## Y6ZnTe2 (Pnma)
r2SCAN+rVV10 results
average Bader volume of Y: 23.5 Å³
average Bader volume of Zn: 35.7 Å³
average Bader volume of Te: 39.7 Å³

## HfNbMn2 (P4/mmm)
r²SCAN results
Im ε_inter at ħω = 3 eV: 15
Im ε_inter at ħω = 5 eV: 9.1

## NaReCl6 (R-3)
PET-OMat-S (machine-learned potential) results
elastic tensor component C11: 4.78 GPa
elastic tensor component C12: 1.50 GPa
elastic tensor component C13: 3.19 GPa
elastic tensor component C33: 27.02 GPa
elastic tensor component C44: 1.94 GPa

## Ca2MnSbO6 (P21/m)
r2SCAN+U shifted to the HSE06 gap results
RI at 589 nm (vibration direction 16° from a): 1.98
589 nm refractive index for polarization 20° off the c-axis: 2.14
b-axis refractive index at 589 nm: 2.23

## Sc2O3 (scandium oxide) (Pbca), +2.4% (100) biaxial strain
GW (G0W0@r2SCAN) results
calculated direct band gap: 6.295 eV
measured: unstrained Sc2O3 (Ia-3): band gap = 6.0 eV (approximate)

## RbSb2 (C2/m)
r2SCAN + SOC results
remark: The undoped crystal's own electrons and holes change the coefficient by 10 μV/K or more up to 10¹⁸ per cm³ at 600 K and up to 10¹⁹ at 900 K, and the second set's often at heavier doping and lower temperature too. Those values, of which some even have their sign reversed, hang on the gap, and on giving electrons and holes the same relaxation time. r2SCAN usually makes a gap too narrow. HSE06 gives these bands a gap of 0.83 eV
ni(300 K): 1e+14 cm^-3
ni(600 K): 1.5e+17 cm^-3
ni(900 K): 2.6e+18 cm^-3

## CoRhPt (C2/m)
r²SCAN results
Vzz(Rh): 1.13 ×10²¹ V/m²

## CaCo3Rh4O12 (Im-3)
r2SCAN+U results
heat of formation: -1.33 eV per atom

## RbNpS2 (P63/mmc)
HSE06 results
calculated bandgap: 1.37 eV

## beta-SeO2 (Pmc21), -0.8% biaxial strain in the (001) plane
G0W0+BSE results
Eb^exc of the direct-exciton ground state: 1.177 eV
lowest dipole-allowed exciton energy: 4.846 eV
n_BSE(589 nm): 2.115
measured: unstrained SeO2 (P42/mbc): refractive index = 1.76 (at 589 nm)

## LaWN3 (lanthanum tungsten nitride) (Pmc21)
WC results
volume: 12.9 A^3/atom

## ordered In2Te0.5S0.5 (Amm2)
r²SCAN results
calculated bandgap: 0.00 eV

## PtS2 (platinum disulfide) (R-3m), platinum monovacancy (VPt), Δμ at the growth limit of lowest defect ΔHf
r2SCAN+rVV10 with HSE06 band edges results
formation energy at the VBM for charge state -4: 9.85 eV

## LaBr3 (lanthanum bromide) (Cmcm)
r2SCAN+rVV10 results
Vzz(La): -6.53 ×10²¹ V/m²
EFG asymmetry parameter η at the La site: 0.58
abs(CQ) for La: 32.5 MHz
highest ν_NQR(La): 6.72 MHz

## TiCrPd14 (P4/mmm)
r²SCAN results
volume: 14.8 A^3/atom

## RbAuSe (Cmcm), substitutional nitrogen on the selenium site (NSe)
r2SCAN+rVV10 with HSE06 band edges results
number of unpaired electrons in the 0 charge state: 1
number of unpaired electrons in the -1 charge state: 0.00

## BaRhIrGa2 (I-4m2)
r²SCAN results
Im ε_inter at ħω = 0.5 eV: 37
Im ε_inter at ħω = 0.75 eV: 40
Im ε_inter at ħω = 1 eV: 38
Im ε_inter at ħω = 1.25 eV: 32
Im ε_inter at ħω = 1.5 eV: 26
Im ε_inter at ħω = 2 eV: 19

## Ge3N2 (R-3m)
OFR2 results
near-Fermi-level density of states (DOS, window half-width ≈ 0.2 eV): 0.273 states/eV per atom

## Sr2CuAsO (P21/m)
MACE-MPA-0 (machine-learned potential) results
Debye temperature derived from elastic moduli: 298.6 K

## Zr2Te3F2 (P2/m)
r2SCAN+rVV10 results
heat of formation: -2.07 eV per atom

## RbGaSe3 (C2/m)
HSE06 results
calculated bandgap: 2.25 eV

## BaPtCuIn5 (Imm2)
r²SCAN results
calculated bandgap: 0.00 eV

## MnAu2 (Immm), on the lattice of MnPt2
GGA-PBEsol results
calculated bandgap: 0.00 eV

## MnNbF6 (Fm-3m), paired Mn-on-Nb and Nb-on-Mn antisites, charge: 0
r2SCAN+U results
swap energy ΔE_swap for two nearby atoms: 1.95 eV

## CaNi4O8 (R-3m)
r2SCAN+U results
isochoric specific heat capacity (298 K): 0.562 J/(g K)

## TaGaOCl4, 2D sheet
HLE17 results
CBM depth below vacuum: 6.66 eV

## KRhHCl6 (P1)
r2SCAN+rVV10 results
total magnetic moment per atom: 0.00 μB per atom

## Ag2SeF6 (C2/m), holes in the valence band
r2SCAN + SOC results
Seebeck coefficient at 300 K and a carrier concentration of 1e+18 cm⁻³: 584 μV/K
Seebeck coefficient at 300 K and a carrier concentration of 1e+19 cm⁻³: 387 μV/K
Seebeck coefficient at 300 K and a carrier concentration of 1e+20 cm⁻³: 198 μV/K
Seebeck coefficient at 300 K and a carrier concentration of 1e+21 cm⁻³: 63 μV/K

## P2S7 (P21/c), substitutional chlorine on the sulfur site (ClS), Wyckoff position 4e at (0.45, 0.1, 0.62)
r2SCAN+rVV10 with HSE06 band edges results
number of unpaired electrons in the +1 charge state: 0.00
number of unpaired electrons in the 0 charge state: 1
number of unpaired electrons in the -1 charge state: 0.00

## C15 ZrZn2 (Fd-3m)
r²SCAN results
heat of formation: -0.37 eV per atom
measured: formation enthalpy = -148 kJ/mol (298 K)

## RbKGa3 (I4/mmm)
r2SCAN shifted to the HSE06 gap results
ordinary-ray index of refraction at a wavelength of 589 nm: 5.54
refractive index nc at 589 nm: 4.17

## Sr2Cu2O5 (Pbam)
r2SCAN + SOC results
remark: The undoped crystal's own electrons and holes change the coefficient by 10 μV/K or more up to 10²¹ per cm³ at 300 K, up to 10²¹ at 600 K and up to 10²¹ at 900 K, and the second set's often at heavier doping and lower temperature too. Those values, of which some even have their sign reversed, hang on the overlap, and on giving electrons and holes the same relaxation time. r2SCAN can close a real gap
undoped electrical conductivity over relaxation time along the a axis at 300 K: 23 ×10¹⁸ per Ω m s
undoped electrical conductivity over relaxation time along the a axis at 600 K: 22 ×10¹⁸ per Ω m s
undoped electrical conductivity over relaxation time along the a axis at 900 K: 21 ×10¹⁸ per Ω m s
intrinsic b-axis conductivity normalised by the relaxation time τ at 300 K: 11 ×10¹⁸ per Ω m s
intrinsic b-axis conductivity normalised by the relaxation time τ at 600 K: 11 ×10¹⁸ per Ω m s
intrinsic b-axis conductivity normalised by the relaxation time τ at 900 K: 12 ×10¹⁸ per Ω m s